{"formula": "Y12MgNi6", "sg": "Im-3", "xc": "r²SCAN", "mean ε2 of the transitions between bands from 800 to 2500 nm": 41.0, "mean absorption of a small sphere in water from 700 to 1350 nm [μm² per μm³]": 5.5, "mean absorption of a small sphere in water from 400 to 700 nm [μm² per μm³]": 18.3}
{"formula": "titanium copper oxide Ti3Cu2O", "sg": "P4_132", "xc": "r²SCAN", "mean ε2 of the transitions between bands from 800 to 2500 nm": 45.6, "mean absorption of a small sphere in water from 700 to 1350 nm [μm² per μm³]": 5.5, "mean absorption of a small sphere in water from 400 to 700 nm [μm² per μm³]": 15.4}